{"formula": "NbReO4Br4", "sg": "C2", "xc": "r²SCAN+rVV10", "unit cell volume [Å³]": 450.2, "number of formula units Z": 2}
{"formula": "BaLaAlS4", "sg": "P2_1/m", "xc": "r2SCAN", "unit cell volume (14 atoms) [Å³]": 365.2, "volume per atom [Å³]": 26.09}
{"formula": "BaIn2Se4", "sg": "Cccm", "xc": "r2SCAN", "unit cell volume [Å³]": 899.4, "number of formula units Z": 4}
{"formula": "BaLiBiTe3", "sg": "P2_1/m", "xc": "MACE-MPA-0 (machine-learned potential)", "unit cell volume [Å³]": 426.8, "number of atoms in the cell": 12}
{"formula": "K2TiBrCl5", "sg": "I4mm", "xc": "SOGGA", "unit cell volume [Å³]": 471.6, "number of formula units Z": 2, "volume per atom [Å³]": 26.20}
{"formula": "ZnAl2ZrN4", "sg": "Pm", "xc": "MACE-MPA-0 (machine-learned potential)", "unit cell volume (8 atoms) [Å³]": 98.26, "volume per atom [Å³]": 12.28}
{"formula": "CdAl4SbAs3Se", "sg": "Pm", "xc": "PBEsol", "unit cell volume (Z = 2) [Å³]": 500.6, "volume per atom [Å³]": 25.03}
{"formula": "ZrTiO4", "sg": "I-4m2", "xc": "PET-OMAD-S (machine-learned potential)", "unit cell volume [Å³]": 152.7, "number of atoms in the cell": 12, "volume per atom [Å³]": 12.73}
{"formula": "Ge3O4", "sg": "Pbam", "xc": "PBEsol", "unit cell volume (Z = 2) [Å³]": 180.2}
{"formula": "Hf3GeO8", "sg": "P2/m", "xc": "PBEsol", "unit cell volume [Å³]": 139.5, "number of formula units Z": 1}
{"formula": "HfTiRh6In4", "sg": "Amm2", "xc": "PBEsol", "unit cell volume [Å³]": 384.9, "number of atoms in the cell": 24}
{"formula": "rock-salt SrS", "sg": "Fm-3m", "xc": "r²SCAN+rVV10", "unit cell volume (Z = 4) [Å³]": 217.8}
{"formula": "Pd4CuAs2", "sg": "P4/mmm", "xc": "r2SCAN", "unit cell volume (7 atoms) [Å³]": 108.4}
{"formula": "NbMo3", "sg": "Cmmm", "xc": "AM05", "unit cell volume [Å³]": 126.0, "number of formula units Z": 2}
{"formula": "V2O5", "sg": "I4/mmm", "xc": "SevenNet-0 (machine-learned potential)", "unit cell volume (14 atoms) [Å³]": 223.8, "volume per atom [Å³]": 15.99}
{"formula": "chalcopyrite BeSnAs2", "sg": "I-42d", "xc": "HISS", "unit cell volume (Z = 4) [Å³]": 349.5, "volume per atom [Å³]": 21.84}
{"formula": "ZrTiN2", "sg": "P4/mmm", "xc": "PBE", "unit cell volume (4 atoms) [Å³]": 43.86, "volume per atom [Å³]": 10.96}
{"formula": "Y5GaS4", "sg": "Cmcm", "xc": "r²SCAN+rVV10", "unit cell volume [Å³]": 856.8, "number of formula units Z": 4}
{"formula": "Cs2Ag2SeTe", "sg": "P4mm", "xc": "SevenNet-0 (machine-learned potential)", "unit cell volume [Å³]": 207.8, "number of formula units Z": 1}
{"formula": "TiIrAgCu", "sg": "F-43m", "xc": "vdW-DF2", "unit cell volume (Z = 4) [Å³]": 257.5}
{"formula": "Ca2NiRh3Si4", "sg": "P-4m2", "xc": "r2SCAN", "unit cell volume (10 atoms) [Å³]": 163.0}
{"formula": "Sb2AlNAs2", "sg": "P-3m1", "xc": "PBEsol", "unit cell volume [Å³]": 112.2, "number of formula units Z": 1}
{"formula": "Li2LaYS4", "sg": "I-4m2", "xc": "r2SCAN", "unit cell volume (Z = 2) [Å³]": 356.4, "volume per atom [Å³]": 22.28}
{"formula": "PtH2Br2", "sg": "Cmmm", "xc": "r²SCAN+D3(BJ)", "unit cell volume (10 atoms) [Å³]": 180.2}
{"formula": "CuSbTe2", "sg": "R3m", "xc": "HSE06", "unit cell volume (hexagonal axes, 12 atoms) [Å³]": 349.0}
{"formula": "NbWAl", "sg": "Cmcm", "xc": "PET-OMat-S (machine-learned potential)", "unit cell volume [Å³]": 198.8, "number of atoms in the cell": 12}
{"formula": "GdFe2Ge2", "sg": "I4/mmm", "xc": "MACE-MPA-0 (machine-learned potential)", "remark": "doubtful: it relaxed to a cell whose proportions differ from the given one's by over 8%", "unit cell volume (10 atoms) [Å³]": 162.5}
{"formula": "Pb2Cu7(AsO4)6", "sg": "P-1", "xc": "r²SCAN+U", "unit cell volume (Z = 1) [Å³]": 487.1}
{"formula": "KYCoCl6", "sg": "P312", "xc": "PET-OMat-S (machine-learned potential)", "unit cell volume [Å³]": 268.5, "number of formula units Z": 1}
{"formula": "TiWCo6", "sg": "P-6m2", "xc": "PET-OMat-S (machine-learned potential)", "unit cell volume [Å³]": 91.94, "number of atoms in the cell": 8}
{"formula": "B2 PdCu", "sg": "Pm-3m", "xc": "vdW-DF3-opt2", "unit cell volume (2 atoms) [Å³]": 26.55}
{"formula": "SnGeS3", "sg": "P2_1/c", "xc": "BLYP", "remark": "it relaxed far from the starting structure", "unit cell volume [Å³]": 1041, "number of atoms in the cell": 20, "volume per atom [Å³]": 52.03}